Computed values

Q: What does r²SCAN give for Ti3C2N in Immm, #71?
A: The formation energy is -1.34 eV/atom.

Task: estimate the HSE result for the strontium palladium ruthenium germanide SrPdRuGe2 in I-4m2, #119.
Answer: formation energy -0.70 eV/atom

Q: What does HSE give for intermetallic Pd5Sn in C2, #5?
A: The formation energy is -0.48 eV/atom.

Q: What does r²SCAN give for ordered Hg0.5Zn0.5Se2C2N2 in I-4, #82?
A: The formation energy is 0.18 eV/atom.

Q: What does r²SCAN give for the lithium strontium niobium oxide Li2Sr3Nb4O13 in I4/mmm, #139?
A: The formation energy is -3.01 eV/atom.

Q: What does TM give for the zirconium nitride ZrN in P-62m, #189?
A: The formation energy is -1.54 eV/atom.
In the lab, ZrN (Fm-3m) shows a formation enthalpy of -365.5 kJ/mol, or -1.894 eV/atom (298 K).

Task: estimate the r²SCAN result for AgIr2O6 in P-31m.
Answer: formation energy -0.63 eV/atom

Task: estimate the PET-OMAD-S (machine-learned potential) result for Sn6SSe3Te2 in P3m1, #156.
Answer: formation energy -0.39 eV/atom

Q: What does r2SCAN+rVV10 give for Y3In3PaSe8 in R-3m?
A: The formation energy is -1.51 eV/atom.

Task: estimate the N12 result for ordered Cs0.5Rb0.5LuO2 in P-6m2, #187 (remark: doubtful: it includes the strain energy of another functional's geometry).
Answer: formation energy -2.58 eV/atom

Task: estimate the PET-MAD-S 1.6 (machine-learned potential) result for wurtzite InSb.
Answer: formation energy -0.23 eV/atom
Measurements on InSb (cubic, F-43m) find a formation enthalpy of -30.5 kJ/mol (298 K).

Q: What does r²SCAN give for the thorium iron germanide ThFe2Ge2 in I4/mmm, #139 (without spin polarization)?
A: The formation energy is -0.29 eV/atom.